DFT results

[DFT (PBE)] rhombohedral PbSi₃CGe₃ (space group R3m, rhombohedral): volume of the conventional unit cell (hexagonal axes, 24 atoms) = 497.7 Å³
[DFT (PBEsol)] NbIr (space group Pnma): unit cell volume (8 atoms) = 126.3 Å³
[PET-OMat-S (machine-learned potential)] orthorhombic MnCo₂Ni (space group Pmm2, orthorhombic): unit cell volume = 44.19 Å³, number of formula units Z = 1
[r2SCAN meta-GGA] monoclinic TiZnCd₂In₃ (space group C2/m, monoclinic): unit cell volume = 307.4 Å³, number of formula units Z = 2, volume per atom = 21.96 Å³
[DFT (PBEsol)] monoclinic CsRb₃Pd₂C₄ (space group Cm, monoclinic): volume of the conventional unit cell = 529.9 Å³, number of formula units Z = 2
[r2SCAN meta-GGA] trigonal ZnSiN₂ (space group P3m1, trigonal): volume of the unit cell (Z = 1) = 41.90 Å³
[PBE+D3(BJ)] orthorhombic Sb₄Se₃S₃ (space group Pmn2₁, orthorhombic): cell volume = 500.5 Å³, number of formula units Z = 2
[SevenNet-0 (machine-learned potential)] gray tin (Sn): volume of the unit cell = 293.1 Å³, number of atoms in the cell = 8
[r2SCAN meta-GGA] orthorhombic TiNi₅ (space group Cmmm, orthorhombic): volume of the conventional unit cell (12 atoms) = 132.8 Å³
[r2SCAN meta-GGA] monoclinic LiTi₅N₆ (space group C2/m, monoclinic): volume of the unit cell = 223.0 Å³, number of atoms in the cell = 24, volume per atom = 9.290 Å³
[DFT (PBEsol)] Sc3In3Ga2BAl3N12 (space group P3): unit cell volume = 292.5 Å³, number of formula units Z = 1
[rev-vdW-DF2] triclinic Y₆S₃Te₂Se₄ (space group P1, triclinic): unit cell volume = 428.1 Å³, number of formula units Z = 1
[rVV10] triclinic C₆H₆N₄O₂ (space group P1̄, triclinic): volume of the unit cell = 327.3 Å³, number of atoms in the cell = 36
[r2SCAN meta-GGA] cubic TiPtNiMg (space group F4̄3m, cubic): unit-cell volume = 232.2 Å³, number of formula units Z = 4, volume per atom = 14.51 Å³
[r2SCAN meta-GGA] monoclinic Ge₄SeTe₃ (space group Cm, monoclinic): volume of the unit cell = 431.4 Å³, number of formula units Z = 2
[DFT (PBEsol)] BaTiNi2Sb2 (space group R3m): unit-cell volume (hexagonal axes) = 395.3 Å³, number of formula units Z = 3